Calculated properties

## SbTeCl9 (space group No. 173)
r2SCAN+D4 results
unit cell volume (Z = 2): 641.5 Å³

## CuInSe2 (copper indium diselenide) (space group No. 156)
N12 results
unit cell volume (Z = 1): 97.65 Å³

## Rh6CaAs4 (space group No. 187)
DFT-r2SCAN results
unit cell volume (11 atoms): 170.6 Å³

## ScY3C2Se2 (space group No. 156)
PET-MAD-S 1.6 (machine-learned potential) results
unit cell volume (8 atoms): 154.5 Å³

## CrZrN2 (space group No. 164)
SevenNet-l3i5 (machine-learned potential) results
remark: not the ground state
unit cell volume: 42.76 Å³
number of atoms in the cell: 4

## GaCuHf (space group No. 187)
optB88-vdW results
unit cell volume (6 atoms): 97.81 Å³

## In2BaP2 (space group No. 194)
r2SCAN+rVV10 results
unit cell volume: 277.2 Å³
number of formula units Z: 2
volume per atom: 27.72 Å³

## Ga4NP2As (space group No. 25)
r2SCAN+D3(BJ)+SOC results
unit cell volume: 144.1 Å³
number of formula units Z: 1

## Ba2SnTe3 (space group P-3m1)
PET-OMat-S (machine-learned potential) results
unit cell volume: 244.2 Å³
number of formula units Z: 1

## Ag2Si4BiAs5 (space group No. 1)
DFT-r2SCAN results
unit cell volume (Z = 1): 283.9 Å³

## C18H14N8 (space group No. 14)
r2SCAN+rVV10 results
unit cell volume: 772.8 Å³
number of formula units Z: 2
volume per atom: 9.660 Å³

## alpha-ferric oxide (space group No. 167)
HSE06+D3 results
unit cell volume (hexagonal axes, 30 atoms): 297.0 Å³

## AuPdSn (space group F-43m)
DFT-PBEsol results
unit cell volume: 245.0 Å³
number of atoms in the cell: 12

## Sn2SrTe3 (space group No. 26)
MACE-MPA-0 (machine-learned potential) results
unit cell volume (12 atoms): 412.7 Å³

## In2TeSe2 (space group No. 109)
DFT-r2SCAN results
unit cell volume (Z = 4): 705.8 Å³

## PbCsBr2I (space group No. 38)
DFT-PBEsol results
unit cell volume (Z = 2): 430.5 Å³

## Ca5Se4Te (space group No. 87)
DFT-r2SCAN results
unit cell volume: 548.2 Å³
number of formula units Z: 2

## Li2CaBeN2 (space group R-3m)
DFT-r2SCAN results
unit cell volume (hexagonal axes, Z = 3): 203.0 Å³

## SnBaLi2Se4 (space group No. 121)
DFT-r2SCAN results
unit cell volume: 436.8 Å³
number of atoms in the cell: 16

## Ba2FeCrO5 (space group Imma)
r2SCAN+U results
unit cell volume (Z = 4): 519.1 Å³
volume per atom: 14.42 Å³

## HgCdTe2 (space group No. 26)
Stillinger-Weber (force field) results
unit cell volume: 270.7 Å³
number of atoms in the cell: 8
volume per atom: 33.84 Å³

## Ni3EuSm4C (space group No. 11)
DFT-r2SCAN results
unit cell volume: 406.3 Å³
number of atoms in the cell: 18

## SrPdSn (space group Pnma)
DFT-r2SCAN results
unit cell volume: 297.7 Å³
number of atoms in the cell: 12

## AuMg3 (space group No. 194)
PET-MAD-S 1.6 (machine-learned potential) results
unit cell volume (8 atoms): 158.9 Å³
volume per atom: 19.87 Å³